First-principles data

VWO2 (R-3m) | r²SCAN | unit cell volume (hexagonal axes, Z = 3) 127.5 Å³ | volume per atom 10.63 Å³
SrIrPtAl5 (Imm2) | r²SCAN | unit cell volume 304.2 Å³ | number of atoms in the cell 16 | volume per atom 19.01 Å³
Mg2Pd6H (Fm-3m) | r²SCAN | unit cell volume 496.8 Å³ | number of formula units Z 4
SrMg2Cu2 (I4/mmm) | GGA-PBEsol | unit cell volume 214.7 Å³ | number of atoms in the cell 10 | volume per atom 21.47 Å³